Calculated properties

Compound, Symmetry, System, Method, Remark, Result
cubic CoCuAg2, Fm-3m, -, PET-OMat-S (machine-learned potential), -, elastic modulus C11 106.9 GPa; elastic modulus C12 109.2 GPa; elastic modulus C44 71.54 GPa
cubic titanium(II) hydride, -, -, PBEsol, doubtful: the cell is unstable against strain in DFT, elastic modulus C11 127.5 GPa; elastic modulus C12 163.5 GPa; elastic modulus C44 -15.25 GPa
cubic MgPd, Pm-3m, at the lattice parameters of MgAu, PET-OMat-S (machine-learned potential), -, elastic modulus C11 48.30 GPa; elastic modulus C12 55.65 GPa; elastic modulus C44 38.58 GPa
tetragonal NbSiC, P4/nmm, -, SevenNet-0 (machine-learned potential), -, elastic modulus C11 365.8 GPa; elastic modulus C12 223.8 GPa; elastic modulus C13 128.6 GPa; elastic modulus C33 442.4 GPa; elastic modulus C44 -2.32 GPa
trigonal NiGa2, P-3m1, -, MACE-MPA-0 (machine-learned potential), doubtful: the cell is unstable against strain in DFT, elastic modulus C11 80.63 GPa; elastic modulus C12 81.95 GPa; elastic modulus C13 61.42 GPa; elastic modulus C33 177.2 GPa; elastic modulus C44 -4.31 GPa
cubic Na2ZnGe, F-43m, -, PET-OMat-S (machine-learned potential), -, elastic modulus C11 48.80 GPa; elastic modulus C12 21.21 GPa; elastic modulus C44 -8.94 GPa
cubic RuRhAgCu, F-43m, -, MACE-MPA-0 (machine-learned potential), doubtful: the cell is unstable against strain in DFT, elastic modulus C11 142.3 GPa; elastic modulus C12 159.2 GPa; elastic modulus C44 84.92 GPa
rhombohedral HfSiC2, R3m, -, PBEsol, doubtful: the cell is unstable against strain in DFT, elastic modulus C11 295.2 GPa; elastic modulus C12 99.20 GPa; elastic modulus C13 101.4 GPa; elastic modulus C33 376.6 GPa; elastic modulus C44 -12.51 GPa
cubic InIr, Pm-3m, -, PBE, doubtful: the cell is unstable against strain in DFT, elastic modulus C11 146.5 GPa; elastic modulus C12 189.1 GPa; elastic modulus C44 80.79 GPa
tetragonal Ta2CuAl5, P4/mmm, -, EAM (force field), -, elastic modulus C11 151.7 GPa; elastic modulus C12 166.7 GPa; elastic modulus C13 95.97 GPa; elastic modulus C33 123.7 GPa; elastic modulus C44 37.89 GPa
rhombohedral HfNbC, R3m, -, PET-MAD-S 1.6 (machine-learned potential), -, elastic modulus C11 292.7 GPa; elastic modulus C12 97.68 GPa; elastic modulus C13 90.64 GPa; elastic modulus C33 290.0 GPa; elastic modulus C44 -25.88 GPa
GaCuS2, P3m1, -, PBEsol, doubtful: the cell is unstable against strain in DFT, elastic modulus C11 101.8 GPa; elastic modulus C12 101.5 GPa; elastic modulus C13 65.86 GPa; elastic modulus C33 192.5 GPa; elastic modulus C44 3.88 GPa
InB3Sb4, R3m, -, PET-OMat-S (machine-learned potential), -, elastic modulus C11 137.2 GPa; elastic modulus C12 37.14 GPa; elastic modulus C13 24.80 GPa; elastic modulus C33 60.38 GPa; elastic modulus C44 -0.58 GPa
rhombohedral CuZrN2, R-3m, -, MACE-MPA-0 (machine-learned potential), -, elastic modulus C11 285.6 GPa; elastic modulus C12 198.6 GPa; elastic modulus C13 97.45 GPa; elastic modulus C33 214.1 GPa; elastic modulus C44 -46.68 GPa
tetragonal CaMo2As2, I4/mmm, -, PBEsol, doubtful: the cell is unstable against strain in DFT, elastic modulus C11 88.86 GPa; elastic modulus C12 147.2 GPa; elastic modulus C13 74.69 GPa; elastic modulus C33 108.3 GPa; elastic modulus C44 -10.04 GPa
β-sodium azide, -, -, PET-OMAD-S (machine-learned potential), -, elastic modulus C11 30.89 GPa; elastic modulus C12 11.40 GPa; elastic modulus C13 20.38 GPa; elastic modulus C33 88.29 GPa; elastic modulus C44 -3.42 GPa